Crystal, Symmetry, System, Method, Remark, Result
CoU2S5, C2/c, -, DFT-r2SCAN, -, vibrational entropy (50 K) 32.0 J/(mol K); vibrational entropy (100 K) 89.6 J/(mol K); vibrational entropy (200 K) 190.4 J/(mol K); vibrational entropy (298 K) 260.8 J/(mol K); vibrational entropy (600 K) 395.2 J/(mol K); vibrational entropy (1000 K) 495.2 J/(mol K)
Pd12Au3Zn, P4/mmm, -, DFT-r2SCAN, -, energy above hull 4 meV/atom; cohesive energy 3.94 eV/atom; states at Fermi level 1.06 per eV per atom; unenhanced Sommerfeld coefficient 40.0 mJ/(mol K²); density 13.13 g/cm³; formation energy with spin-orbit coupling -0.137 eV/atom
NbRuCuAl, F-43m, -, PET-OMAD-S (machine-learned potential), -, lowest optical phonon at the zone centre (negative if imaginary) 115.2 cm⁻¹; mean linear thermal expansion coefficient at 300 K 12.07 10⁻⁶/K; mean Grüneisen parameter at 300 K 2.391; heat capacity at constant pressure at 300 K 95.64 J/(mol K); entropy at 298.15 K 136.48 J/(mol K)
"amorphous SiBaMgON (25.6 at.% Si, 12.1 at.% Ba, 5.6 at.% Mg, 32.3 at.% O and 24.4 at.% N)", -, -, r2SCAN+rVV10, a learned potential made the glass, vibrational entropy at 300 K 2.10 k_B per atom; zero-point energy 88.2 meV/atom
ScFe4B2, Cmmm, -, DFT-r2SCAN, -, energy above hull 99 meV/atom; cohesive energy 5.30 eV/atom; states at Fermi level 0.50 per eV per atom; unenhanced Sommerfeld coefficient 8.19 mJ/(mol K²); density 6.37 g/cm³
La4Cu, I4/m, -, "PBEsol, harmonic", -, ratio of the lowest phonon gap's upper edge to its lower (1 if there is no gap) by PBEsol 1; zero-point energy by PBEsol 12.7 meV per atom; vibrational entropy at 298 K by PBEsol 276.0 J/(mol K)
Zr2IrCu, Pmc2_1, -, DFT-r2SCAN, -, energy above hull 39 meV/atom; cohesive energy 6.20 eV/atom; states at Fermi level 0.67 per eV per atom; unenhanced Sommerfeld coefficient 6.32 mJ/(mol K²); density 10.03 g/cm³; formation energy with spin-orbit coupling -0.600 eV/atom
SrAg2S2, P-3m1, -, DFT-r2SCAN, -, isochoric heat capacity (50 K) 55.0 J/(mol K); isochoric heat capacity (100 K) 90.0 J/(mol K); isochoric heat capacity (200 K) 113.5 J/(mol K); isochoric heat capacity (298 K) 119.5 J/(mol K); isochoric heat capacity (600 K) 123.5 J/(mol K); isochoric heat capacity (1000 K) 124.0 J/(mol K)
RuGe2, Pnnm, -, PBEsol+DMFT, -, electronic heat capacity coefficient γ 0.315 mJ/(mol K²)
SrPd2SnP, I4mm, +2.4% biaxial strain parallel to (001), PBEsol+DMFT, -, electronic heat capacity coefficient γ 4.140 mJ/(mol K²)
BaZnGa2Si, Imm2, -, DFT-r2SCAN, -, energy above hull 28 meV/atom; cohesive energy 3.17 eV/atom; states at Fermi level 0.20 per eV per atom; unenhanced Sommerfeld coefficient 2.35 mJ/(mol K²); density 5.74 g/cm³
Sn2SeS, P2_1/m, -, r2SCAN+rVV10, -, isochoric heat capacity (50 K) 44.4 J/(mol K); isochoric heat capacity (100 K) 74.0 J/(mol K); isochoric heat capacity (200 K) 91.6 J/(mol K); isochoric heat capacity (298 K) 96.0 J/(mol K); isochoric heat capacity (600 K) 98.8 J/(mol K); isochoric heat capacity (1000 K) 99.6 J/(mol K)
Ca2Pd3Ag, R-3m, -, DFT-r2SCAN, -, energy above hull 0.0 meV/atom; cohesive energy 3.84 eV/atom; states at Fermi level 0.36 per eV per atom; unenhanced Sommerfeld coefficient 5.16 mJ/(mol K²); density 7.22 g/cm³
La3FeSn3, C2/m, -, DFT-r2SCAN, -, energy above hull 105 meV/atom; cohesive energy 4.43 eV/atom; states at Fermi level 0.47 per eV per atom; unenhanced Sommerfeld coefficient 7.70 mJ/(mol K²); density 6.75 g/cm³; formation energy with spin-orbit coupling -0.687 eV/atom
Sc7CCl12, R3, -, DFT-r2SCAN, -, energy above hull 0.0 meV/atom; cohesive energy 4.73 eV/atom; states at Fermi level 0.28 per eV per atom; unenhanced Sommerfeld coefficient 13.2 mJ/(mol K²); density 2.90 g/cm³
NiPtAu2, P2/m, -, PBEsol+DMFT, -, electronic heat capacity coefficient γ 13.464 mJ/(mol K²)
dithallium tritelluride (Tl2Te3), C2/c, -, r2SCAN+rVV10, -, vibrational entropy (50 K) 91.5 J/(mol K); vibrational entropy (100 K) 164.5 J/(mol K); vibrational entropy (200 K) 246.5 J/(mol K); vibrational entropy (298 K) 295.5 J/(mol K); vibrational entropy (600 K) 382.5 J/(mol K); vibrational entropy (1000 K) 446.0 J/(mol K)
Sc4As3Sb, Cmmm, -, DFT-PBEsol, -, lowest optical phonon at the zone centre (negative if imaginary) 94.13 cm⁻¹; mean linear thermal expansion coefficient at 300 K 11.18 10⁻⁶/K; mean Grüneisen parameter at 300 K 1.566; heat capacity at constant pressure at 300 K 190.72 J/(mol K); entropy at 298.15 K 248.40 J/(mol K)
walstromite (BaCa2Si3O9), -, -, DFT-r2SCAN, -, isochoric heat capacity (50 K) 40 J/(mol K); isochoric heat capacity (100 K) 108 J/(mol K); isochoric heat capacity (200 K) 202 J/(mol K); isochoric heat capacity (298 K) 258 J/(mol K); isochoric heat capacity (600 K) 332 J/(mol K); isochoric heat capacity (1000 K) 357 J/(mol K)
LuCu6Ta7O22, C2, -, "r2SCAN+U, harmonic, at constant volume", -, harmonic heat capacity at 298 K by r2SCAN+U 695 J/(mol K)
NbFeB2, Pnma, -, DFT-r2SCAN, -, energy above hull 12 meV/atom; cohesive energy 6.46 eV/atom; states at Fermi level 0.21 per eV per atom; unenhanced Sommerfeld coefficient 2.00 mJ/(mol K²); density 7.22 g/cm³
FeCo2Pt9, P4/mmm, -, DFT-r2SCAN, -, energy above hull 2 meV/atom; cohesive energy 5.62 eV/atom; states at Fermi level 0.72 per eV per atom; unenhanced Sommerfeld coefficient 20.4 mJ/(mol K²); density 18.33 g/cm³; formation energy with spin-orbit coupling -0.171 eV/atom
RbTcF8, P4/nmm, -, DFT-r2SCAN, -, vibrational entropy (50 K) 61 J/(mol K); vibrational entropy (100 K) 120 J/(mol K); vibrational entropy (200 K) 210 J/(mol K); vibrational entropy (298 K) 282 J/(mol K); vibrational entropy (600 K) 435 J/(mol K); vibrational entropy (1000 K) 557 J/(mol K)
GeSb2O5, Cmc21, -, "a learned potential, harmonic, on a structure that the potential relaxed and DFT didn't", -, ratio of the lowest phonon gap's upper edge to its lower (1 if there is no gap) by a learned potential 1.11; zero-point energy by a learned potential 65.6 meV per atom; vibrational entropy at 298 K by a learned potential 176.8 J/(mol K)